DFT results

Compound  Symmetry  System  Theory  Remark  Result
α-NaFeO2-type SrHfN2  R-3m  interstitial Sr, in the growth that favours it most  r²SCAN with HSE06 band edges  further charges may be stable  E_form at the VBM (q = +2) 5.57 eV; E_form at the VBM (q = +1) 6.75 eV; E_form at the VBM (q = 0) 7.94 eV
topaz (Al2SiO4F2)  -  -  r2SCAN  -  electron effective mass along the b axis 0.46 mₑ; effective electron mass in the c direction 0.46 mₑ; conduction-band effective mass along a 0.47 mₑ
Ba4Ge3S9Cl2  P6_3  -  r²SCAN+rVV10  -  me* 0.90 mₑ
Sr3W2O9  R-3c  -  r2SCAN  -  % change in a per 1% change in cell volume 0.29; percentage change in lattice constant c for a volume change of 1% 0.42
usovite-type Ba2CaCuFe2F14  -  -  r²SCAN+U  -  E_hull 0.0 meV atom⁻¹; density 4.58 g/cc
Nb2RuMo2  I4/mmm  -  r2SCAN  -  density 9.842 g/cc; average nearest-neighbor distance ⟨dNN⟩ 2.739 angstrom; unit-cell edge length a 3.184 angstrom; cell parameter along the c axis 15.93 angstrom; Ru-site bond length averaged over the 8 nearest neighbours 2.755 angstrom
SnSTe  Aem2  -  r²SCAN+rVV10  -  density 5.520 g/cc; average nearest-neighbor distance ⟨dNN⟩ 2.725 angstrom; unit-cell edge length a 12.85 angstrom; b-axis length 3.922 angstrom; cell parameter along the c axis 6.648 angstrom; Sn-site bond length averaged over the 3 nearest neighbours 2.644 angstrom
nickel gallate  R3m  -  r²SCAN+U  -  E(VB) − E(VB−1) in the spin channel of the valence-band maximum 0.19 eV
NbRhSb  F-43m  -  r2SCAN  -  niobium 4d occupation number per atom 4.2; occupied Nb 4d band centre relative to EF -3.09 eV; rhodium 4d occupation number per atom 8.3; occupied Rh 4d band centre relative to EF -4.20 eV; antimony 5s occupation number per atom 1.5; occupied Sb 5s band centre relative to EF -11.20 eV
cubic AuZn(100) deposited on tetragonal Ba2HfS4(001)  -  -  r²SCAN+rVV10  this method failed a lab check: work of separation  interfacial work of separation 1.00 J/m²
TaCl4  C2/m  electrons  HSE06+SOC  -  900 K Seebeck coefficient when doped to 1e+18 carriers per cubic centimeter -739 μV/K; 900 K Seebeck coefficient when doped to 1e+19 carriers per cubic centimeter -540 μV/K; 900 K Seebeck coefficient when doped to 1e+20 carriers per cubic centimeter -342 μV/K; 900 K Seebeck coefficient when doped to 1e+21 carriers per cubic centimeter -144 μV/K
stannite Cu2ZnSiTe4  I-42m  +2.4% biaxial strain in the (100) plane, other dimensions held  PBEsol  without LO-TO splitting  highest phonon wavenumber at q = 0 (without LO–TO splitting) 326 cm-1
CaPbBr4  P2/m  -  r²SCAN+rVV10  -  atomic volume 33.7 Å3/atom
TaCoNiRh  Pmmm  -  r2SCAN  -  principal EFG component Vzz at the Ta site 2.86 ×10²¹ V/m²; Ta quadrupolar asymmetry parameter ηQ 0.23; abs(CQ) for Ta 219 MHz; highest Ta NQR frequency 46.8 MHz; principal EFG component Vzz at the Co site 3.44 ×10²¹ V/m²; Co quadrupolar asymmetry parameter ηQ 0.63
fcc ruthenium metal  -  +1% biaxial strain in the (111) plane, other dimensions held  PBEsol  -  density of states within about 0.2 eV of the Fermi energy 1.082 states/eV per atom; mean magnitude of the group velocity on the Fermi surface 6.755 10⁵ m/s; strain energy Es 6.389 meV atom⁻¹; direction-averaged in-plane stress σip (positive for tension) 7.976 GPa
LaBiRuAlO6  R3  -  r2SCAN  -  atomic volume 11.7 Å3/atom
V0.133Al0.867Sb  F-43m  random substitutional alloy  r²SCAN+rVV10  -  formation energy per atom -0.15 eV per atom
CsKNaH3  P21/m  -  r2SCAN  -  density of states effective mass for electrons 0.90 mₑ; electron effective density of states (Nc) at 300 K 2.1e+19 cm⁻³; ΔE to next CB 0.01 eV; mh 1.8 mₑ; valence-band density-of-states effective mass 1.6 mₑ; NV (300 K) 5.2e+19 cm⁻³
thallium(I) triiodide  Pnma  (0 0 1) surface plane, 4.8 Å film  HSE06  -  calculated energy gap 2.82 eV
BaZrSe3  C2221  -  r²SCAN+rVV10  -  average QTAIM atomic volume of Ba 28.9 Å^3; average QTAIM atomic volume of Zr 13.1 Å^3; average QTAIM atomic volume of Se 33.1 Å^3
AgZn2InTe4  I-42m  -  RPBE  relaxed again to a volume 9% larger than its try's  DFT (RPBE) adsorption energy for H* 1.30 eV
rock-salt YBi  Fm-3m  -  r²SCAN+rVV10  -  CIE 1976 lightness 70; CIELAB a* (+ red, − green) 0.00; CIELAB b* (+ yellow, − blue) 0.00; C*ab 0.00
Ti4RhPd  P4/mmm  (101) surface, 11.6 Å film  HSE06  -  electron work function 3.23 eV
TlInSeCl6  I-4  on the lattice of TlInSeBr6  evGW0@PBEsol  -  calculated energy gap 4.45 eV